Calculated properties

| formula | space group | system | experiment | theory | remark | result |
|---|---|---|---|---|---|---|
| NaAuS4O14 | P21/c | (001) surface plane, terminated by O over O, S, O, O and O | - | r2SCAN | - | outer atoms move out from slab middle (O) 0.05 Å |
| TlYSe2 | R-3m | at a temperature of 300 K | - | r²SCAN+rVV10 | - | lattice thermal conductivity (a) 1.9 W/(m K); lattice thermal conductivity (b) 1.9 W/(m K); lattice thermal conductivity (c) 1.4 W/(m K) |
| Rb4CrSe4 | P42/nmc | - | - | r²SCAN+rVV10 | - | field gradient Vzz (Rb) 2.82 ×10²¹ V/m²; field gradient's asymmetry (Rb) 0.54; quadrupole coupling size (Rb) 9.10 MHz; highest NQR line (Rb) 4.77 MHz; field gradient Vzz (Cr) 1.47 ×10²¹ V/m²; field gradient's asymmetry (Cr) 0.00 |
| Bi2MgPtO6 | P21/c | electron carriers | - | r²SCAN+SOC | - | Seebeck coefficient at 300 K (doping 1e+18 per cm³) -565 μV/K; Seebeck coefficient at 300 K (doping 1e+19 per cm³) -369 μV/K; Seebeck coefficient at 300 K (doping 1e+20 per cm³) -188 μV/K; Seebeck coefficient at 300 K (doping 1e+21 per cm³) -58 μV/K |
| 1T-PtS2 | P-3m1 | - | formation enthalpy -108.8 kJ/mol, or -0.3759 eV/atom | RPBE | it relaxed far from the starting structure | energy of formation -0.33 eV/atom |
| Ag2CdSiTeSe3 | Cm | - | - | r²SCAN+rVV10 | - | elastic constant (C44) 18.2 GPa; elastic constant (C55) 15.2 GPa; elastic constant (C66) 8.4 GPa; elastic constant (C15) 3.0 GPa; elastic constant (C25) 3.5 GPa; elastic constant (C35) 4.6 GPa |
| Li3Zn2 | R-3m | - | - | r2SCAN | - | energy of formation -0.17 eV/atom |
| Zr3Ir2PdZnAl2 | Amm2 | - | - | r2SCAN | - | elastic constant (C11) 177 GPa; elastic constant (C12) 148 GPa; elastic constant (C13) 145 GPa; elastic constant (C22) 243 GPa; elastic constant (C23) 112 GPa; elastic constant (C33) 249 GPa |
| Ir2Ga | C2/m | - | - | r2SCAN | - | mean Bader basin volume (Ir) 16.1 Å³; mean Bader basin volume (Ga) 10.4 Å³ |
| ScIrPtIn | I-4m2 | - | - | r2SCAN | - | colour CIELAB (L*) 78; colour CIELAB (a*) 1; colour CIELAB (b*) 5; colour CIELAB (C*) 5 |
| Sr2GaNbO6 | Fm-3m | - | - | r²SCAN+D3(BJ)-ATM | without LO-TO splitting | top optical phonon 858 cm-1 |
| 4H-silicon carbide | P63mc | interstitial O atom adjacent to an interstitial H atom | - | r2SCAN | - | transition level above valence band (+1/-1) 1.97 eV |
| CaSc2HfS6 | R3 | - | - | r2SCAN | - | elastic constant (C15) 4.1 GPa |
| InAlSnF6 | Cm | hole-type charge carriers | - | HSE06+SOC | - | Seebeck coefficient at 600 K (doping 1e+18 per cm³) 811 μV/K; Seebeck coefficient at 600 K (doping 1e+19 per cm³) 613 μV/K; Seebeck coefficient at 600 K (doping 1e+20 per cm³) 414 μV/K; Seebeck coefficient at 600 K (doping 1e+21 per cm³) 214 μV/K |
| K2AcReN4 | I-4 | - | - | r2SCAN | - | energy above hull 26 meV/atom; cohesive energy 4.70 eV/atom; density 5.45 g/cm³; formation energy with spin-orbit coupling -0.698 eV/atom |
| Y2AgGa3 | P63/mmc | - | - | r2SCAN | - | colour CIELAB (L*) 76; colour CIELAB (a*) 2; colour CIELAB (b*) 1; colour CIELAB (C*) 3 |
| Sr3CrTi2O9 | P-3m1 | (10-10) surface, ending in half a plane of O over SrTiO | - | r2SCAN | - | surface energy 1.22 J/m2 |
| C16H20CoMo6N6O22 | P-1 | - | - | r²SCAN+rVV10 | - | hole mass (along c) 5.8 m_e |
| NbNiAs | Pnma | - | - | r2SCAN | - | mean ε2 of the transitions between bands from 800 to 2500 nm 41.1; mean absorption of a small sphere in water from 700 to 1350 nm 4.9 μm² per μm³; mean absorption of a small sphere in water from 400 to 700 nm 12.0 μm² per μm³ |
| CaPd2P | Cmcm | - | - | r2SCAN | - | energy of formation -0.85 eV/atom |
| gallium-tellurium-selenium glass (15 at.% Ga, 77 at.% Te and 8 at.% Se) | - | - | - | r²SCAN with HSE06's shift | a learned potential made the glass | refractive index at 1550 nm 4.313 |
| ZnMo2O7 | P21 | Ti-for-Zn substitution | - | the study of a defect in HSE06 (with r²SCAN's lattice and size correction) | - | defect's donor level by HSE06, below the conduction-band bottom 1.42 eV; defect's acceptor level by HSE06, above the valence-band top 4.42 eV; defect's deepest level by HSE06, from the nearer band edge 2.05 eV |
| Zn-Ga-Ge-O glass (cation ratio Zn:Ga:Ge = 65:20:15) | - | - | - | r²SCAN+rVV10 | a learned potential made the glass | electronic dielectric constant 3.78; static dielectric constant 11.5 |
| LaNiHf2N4 | Cmcm | - | - | r2SCAN | - | electrons per atom (filled shells, Hf 5d) 2.1; band centre from the Fermi level (filled shells, Hf 5d) -3.96 eV; electrons per atom (filled shells, N 2p) 4.1; band centre from the Fermi level (filled shells, N 2p) -3.86 eV |